DFT results

r2SCAN predicts that KBe<sub>2</sub>B<sub>3</sub>O<sub>7</sub> (space group C2/c) (for T = 300 K) has an isochoric heat capacity of 2.14 MJ/(m³ K).

r2SCAN predicts that Tm<sub>2</sub>Pt (space group Pnma) has a bulk modulus of 82 GPa.

r2SCAN predicts that RuAs<sub>4</sub> (space group P-1) has a shear modulus of 80 GPa and a Young's modulus of 195 GPa.

r2SCAN gives BaW<sub>2</sub>O<sub>6</sub> (space group C2/m) a depth of the self-trapped electron's level of 1.04 eV, an electron self-trapping energy of 0.44 eV and a self-trapping energy of an electron on a metal or metalloid of 0.44 eV.

r2SCAN+SOC predicts that TiVF<sub>6</sub> (space group Fm-3m) has an orbital moments (spins along a, Ti) of -0.006 μB and an orbital moments (spins along a, V) of -0.031 μB.

r2SCAN gives Ti<sub>4</sub>Co<sub>4</sub>Ge<sub>7</sub> (space group I4/mmm) an electrons per atom (filled shells, Ge 4p) of 3.0 and a band centre from the Fermi level (filled shells, Ge 4p) of -4.04 eV.

r2SCAN and HSE06 gives KCoAu<sub>3</sub>(CN)<sub>6</sub> (space group P312) a highest polar longitudinal frequency of 2213 cm-1.

PBEsol predicts that RhNiHg<sub>2</sub> (space group P4/mmm) (constrained to the RhNiZn<sub>2</sub> lattice) has a net magnetic moment of 0.00 μB/atom.

HSE06 gives a Zn vacancy in spinel ZnIn<sub>2</sub>O<sub>4</sub> (space group Fd-3m) a transition level above valence band (-1/-2) of 1.23 eV and a transition level below conduction band (-1/-2) of 1.72 eV.

HSE06 gives CrTaO<sub>4</sub> (space group I4<sub>1</sub>md) a volume of 10.8 Å³/atom.

r2SCAN+rVV10 with HSE06 band edges gives Cu(111)/Sr-terminated SrSnO<sub>3</sub>(010) an electron barrier of 0.61 eV.

r2SCAN predicts that RhNbO<sub>4</sub> (space group Cmmm) has a nearest neighbours (Nb–O) of 1.97 Å and a nearest neighbours (Rh–O) of 2.02 Å.

HSE06 predicts that the (001) surface of Mg4Co (space group C2/c) (3.9 Å film) has a net magnetic moment of 0.31 μB/atom.

r2SCANh predicts that SrTeO<sub>3</sub> (space group Pnnm) has a calculated least direct gap of 4.42 eV, a density of 4.46 g/cm³ and an energy above competing phases of 26 meV/atom. Experiment gives SrTeO3 (phase not stated) a density of 4.82 g/cm³.

r2SCAN gives TiZrGe (space group I4/mmm) a volume of 18.3 Å³/atom.

HSE06 predicts that a neutral Sb vacancy in LiAcSbH (space group P3m1) (32-site supercell) (remark: doubtful) has a net spin moment of the cell of 0.500 μB and a largest spin moment on one atom of 0.020 μB.

r2SCAN predicts that the (100) surface of LiCa2YHf3ZrO12 (space group P41) has a surface ionization energy of 4.71 eV.

r2SCAN gives CaAl2P2 (space group P63/mmc) an electron density of states mass of 1.5 m_e, an effective density of conduction states at 300 K of 4.6e+19 per cm³, a distance to the next conduction band of 0.00 eV, a hole mass of 0.27 m_e, a hole density of states mass of 0.36 m_e and an effective density of valence states at 300 K of 5.5e+18 per cm³.

HSE06 gives K<sub>2</sub>HfH<sub>6</sub> (space group P-62m) a calculated band gap of 4.90 eV.

r2SCAN+rVV10 gives F-43m BN(100) on Pca21 CoAsS(010) a work of separation of 1.31 J/m², a shortest distance across of 1.87 Å and an interface dipole of -0.57 eV.

r2SCAN+rVV10 predicts that Ga<sub>2</sub>NpF<sub>6</sub> (space group P-3m1) has a volume of 19.8 Å³/atom.

r2SCAN gives Na<sub>2</sub>MoTe<sub>4</sub>O<sub>12</sub> (space group C2/c) a mean Bader basin volume (Na) of 8.6 Å³, a mean Bader basin volume (Mo) of 8.9 Å³, a mean Bader basin volume (Te) of 17.3 Å³ and a mean Bader basin volume (O) of 15.0 Å³.

r2SCAN predicts that CeTi<sub>2</sub>O<sub>6</sub> (space group C2/c) has a bulk over shear modulus of 2.47, a longitudinal sound speed of 6.62 km/s, a transverse sound speed of 3.39 km/s, a mean sound speed of 3.80 km/s, a Debye temperature of 497 K and a minimum lattice thermal conductivity of 1.4 W/(m K).

r2SCAN gives LaRuSi3 (space group I4mm) a spread of the superconducting gap over the Fermi surface in r2SCAN, with any correction for spin-orbit coupling of 45 %, a London penetration depth without defects in r2SCAN, with any correction for spin-orbit coupling of 56 nm, a coherence length without defects in r2SCAN, with any correction for spin-orbit coupling of 485 nm, a product of λ and the phonons' mean square energy in r2SCAN, with any correction for spin-orbit coupling of 301 meV² and a logarithmic mean energy of the phonons that couple in r2SCAN, with any correction for spin-orbit coupling of 21.1 meV.